| Formula | Space group | Theory | Ambipolar electron-hole mobility [cm²/Vs] |
|---|---|---|---|
| Ag2Ga2SeS3 | C2 | PBEsol, with HSE06's band energies | 101 |